crystal	space group	method	remark	total magnetic moment per formula unit [μB]
MnTiSe4	P2/m	r²SCAN+rVV10	-	3.04
Y2Rh3GeH2	R-3m	r²SCAN	-	0.00
CrCo3Tl2Se4	P-4m2	LDA	doubtful; another spin order may be lower	3.67
K5Ni2O6	C2/m	r²SCAN	-	0.00
CuSeO4	Cmcm	PBE+U	other calculations of this phase find no net moment	1.00
Ag2Sn2Si3P6	I-42m	r²SCAN	-	0.00
Cu3Ta4O12	C2/m	r²SCAN	-	0.00
ThBi	Fm-3m	r²SCAN+rVV10	-	0.00
RbKTlFeO4	I-4	N12	not the ground state	4.99
Mg2MnAlO5	Ima2	PBE+U	another spin order may be lower	4.00
Pt9Ga3B4	P-62c	r²SCAN	-	0.00
CoNi3Mn2	P3m1	LDA	another spin order may be lower	3.41
MgPtCd	F-43m	r²SCAN	-	0.00
Li2Co(CO3)2	Fdd2	r²SCAN	-	0.00
InGe2SbTe5	P3m1	r²SCAN+rVV10	-	0.00
SmGd	P63/mmc	GGA-PBEsol	another spin order may be lower	14.02
MoCo5Si4	P4/mmm	MS-B86bl	another spin order may be lower	4.01
BaNi2TiO6	C2/m	r²SCAN+U	-	0.68
VCrRu	P4/nmm	r²SCAN	-	0.00
OsAl2	I4/mmm	r²SCAN	-	0.00
MgBeTe2	I-42d	r²SCANh	-	0.00
HgIn4P4S	R3m	r²SCAN	-	0.00
Ir2Co5NiGe4	Fmm2	GGA-PBEsol	another spin order may be lower	5.38
PbZnAlF7	C2/c	r²SCAN	-	0.00